* U4Ru7Ge6 in Im-3m: r2SCAN meta-GGA energy above the convex hull 0.0 meV atom⁻¹, atomization energy per atom 5.83 eV atom⁻¹, D(EF) 1.12 per eV per atom, Sommerfeld constant without mass enhancement 44.9 mJ/(mol K²), density 12 g/cm^3, ΔEf with SOC -0.616 eV atom⁻¹
* glassy Cu0.64La0.23Mg0.13: r2SCAN meta-GGA (remark: a learned potential made the glass) total DOS at the Fermi level 0.55 per eV per atom, γ_band 1.6 ×10⁻⁴ k_B/K per atom
* Ca2Y2Rh3 in R-3m: r2SCAN meta-GGA energy above the convex hull 54 meV atom⁻¹, atomization energy per atom 4.70 eV atom⁻¹, D(EF) 0.44 per eV per atom, Sommerfeld constant without mass enhancement 7.35 mJ/(mol K²), density 5.87 g/cm^3
* CaMgCd4 in C2/m: r2SCAN meta-GGA energy above the convex hull 23 meV atom⁻¹, atomization energy per atom 1.58 eV atom⁻¹, D(EF) 0.40 per eV per atom, Sommerfeld constant without mass enhancement 5.58 mJ/(mol K²), density 5.99 g/cm^3
* MgPdPt2B in P4/mmm: r2SCAN meta-GGA energy above the convex hull 99 meV atom⁻¹, atomization energy per atom 5.19 eV atom⁻¹, D(EF) 0.48 per eV per atom, Sommerfeld constant without mass enhancement 5.70 mJ/(mol K²), density 12.15 g/cm^3, ΔEf with SOC -0.497 eV atom⁻¹
* CuRuCo4Ni4 in P2/m: PBEsol+DMFT γ 128.3 mJ/(mol K²)
* Mn2B in I4/mcm: PBEsol+DMFT γ 7.395 mJ/(mol K²); vs observed: Mn2B (phase not stated): Sommerfeld coefficient = 13.761 mJ/(mol K²)
* CrAu3 in P63/mmc: r2SCAN meta-GGA energy above the convex hull 15 meV atom⁻¹, atomization energy per atom 3.52 eV atom⁻¹, D(EF) 0.27 per eV per atom, Sommerfeld constant without mass enhancement 2.56 mJ/(mol K²), density 15.64 g/cm^3, ΔEf with SOC -0.086 eV atom⁻¹
* Mg3Rh5 in Cmmm: r2SCAN meta-GGA energy above the convex hull 75 meV atom⁻¹, atomization energy per atom 4.33 eV atom⁻¹, D(EF) 0.97 per eV per atom, Sommerfeld constant without mass enhancement 18.24 mJ/(mol K²), density 8.41 g/cm^3
* BaAl2ZrO6 in C2/c: PET-MAD, harmonic, at constant volume, on a structure that the potential relaxed and DFT didn't harmonic heat capacity at 298 K by a learned potential 182 J/(mol K)
* LiCN in Pnma: r2SCAN, harmonic, at constant volume harmonic heat capacity at 298 K by r2SCAN 57.0 J/(mol K)
* Nb2Pd5Pt5 in C2/m: r2SCAN meta-GGA energy above the convex hull 0.0 meV atom⁻¹, atomization energy per atom 5.64 eV atom⁻¹, D(EF) 0.49 per eV per atom, Sommerfeld constant without mass enhancement 13.8 mJ/(mol K²), density 15.27 g/cm^3, ΔEf with SOC -0.483 eV atom⁻¹
* Sn0.51In0.49O1.75 glass: r2SCAN+rVV10 (remark: a learned potential made the glass) vibrational entropy at 300 K 2.53 k_B per atom, zero-point vibrational energy (ZPVE) 64.9 meV atom⁻¹
* Nb4BTe5 in C2/m: r2SCAN meta-GGA energy above the convex hull 42 meV atom⁻¹, atomization energy per atom 4.90 eV atom⁻¹, D(EF) 0.29 per eV per atom, Sommerfeld constant without mass enhancement 6.8 mJ/(mol K²), density 7.33 g/cm^3, ΔEf with SOC -0.566 eV atom⁻¹
* Sr6Y2Al4O15 in C2: r2SCAN, quasi-harmonic to first order, at constant pressure, with the electrons' part, if any Cp(300 K) from r2SCAN 535 J/(mol K)
* TaVGe4 in C2/m: r2SCAN meta-GGA energy above the convex hull 137 meV atom⁻¹, atomization energy per atom 4.79 eV atom⁻¹, D(EF) 0.33 per eV per atom, Sommerfeld constant without mass enhancement 4.62 mJ/(mol K²), density 9.43 g/cm^3, ΔEf with SOC -0.099 eV atom⁻¹
* CaCu2S2 in P-3m1: r2SCAN meta-GGA S_vib at 50 K 19.0 J/(mol K), S_vib at 100 K 58.0 J/(mol K), S_vib at 200 K 122.5 J/(mol K), S_vib at 298 K 167.0 J/(mol K), S_vib at 600 K 251.0 J/(mol K), S_vib at 1000 K 314.0 J/(mol K)
* ordered Co2Si0.5Ge0.5 in Pmn21, in the unit cell of Ru4SiGe: PBEsol+DMFT γ 29.433 mJ/(mol K²)
* Fe5Co in P-3m1: r2SCAN meta-GGA energy above the convex hull 12 meV atom⁻¹, atomization energy per atom 4.75 eV atom⁻¹, D(EF) 0.64 per eV per atom, Sommerfeld constant without mass enhancement 9.06 mJ/(mol K²), density 8.11 g/cm^3
* SrRu2Si in Cmcm: PET-MAD, harmonic, on a structure that the potential relaxed and DFT didn't MLIP ratio of the top to the bottom of the first phonon gap (1 if gapless) 1.18, zero-point energy from a machine-learned potential 34.1 meV atom⁻¹, vibrational contribution to the entropy at T = 298 K (ML potential) 125.6 J/(mol K)
* TiNi2Ga in P4/mmm, on the lattice of TiNi2Al: PBEsol+DMFT γ 8.928 mJ/(mol K²)
* Zn4B6O13 in I-43m: r2SCAN, quasi-harmonic to first order, at constant pressure, with the electrons' part, if any Cp(300 K) from r2SCAN 322 J/(mol K)
* LaEu3Si4 in Pmm2: r2SCAN meta-GGA energy above the convex hull 0.0 meV atom⁻¹, atomization energy per atom 4.36 eV atom⁻¹, D(EF) 0.59 per eV per atom, Sommerfeld constant without mass enhancement 11.04 mJ/(mol K²), density 5.83 g/cm^3
* Be2SbN3 in Cmc21: PET-OMAD-S (machine-learned potential) lowest zone-centre optic mode frequency (negative when imaginary) 149.0 1/cm, linear CTE α_avg (300 K) 3.712 ppm/°C, thermodynamic Grüneisen parameter γth at 300 K 0.716, heat capacity Cp at 300 K 91.98 J/(mol K), entropy at 298.15 K 68.16 J/(mol K)